When L12-ordered CoNi3 is calculated with DFT-PBEsol, the total magnetic moment is 3.65 μB/formula unit.
When CsHgPrSe3 (space group No. 63) is calculated with r2SCAN+rVV10 (remark: 4f moments left out), the magnetic moment is 0.00 μB per formula unit.
We ran PBE+U on AgCrNiO4 (space group No. 11) and found that its total magnetization per formula unit is 0.00 μB.
When FeMnS2 (space group No. 115) is calculated with DFT (LDA), the total spin moment is 0.48 μB/formula unit.
We ran revTPSS on AlCoFe2 (space group No. 123) (remark: another spin order may be lower) and found that its total spin moment per formula unit is 6.04 μB.
We ran r2SCAN+rVV10 on BiCsO2 (space group No. 14) and found that its net magnetic moment is 0.00 μB/formula unit.
We ran DFT-r2SCAN on CoMnNi8Pd2 (space group No. 2) (remark: another spin order may be lower) and found that its total spin moment is 12.21 μB/formula unit.
When GaLi2MnSe4 (space group No. 10) is calculated with DFT-r2SCAN (remark: another spin order may be lower), the magnetic moment per formula unit is 4.00 μB.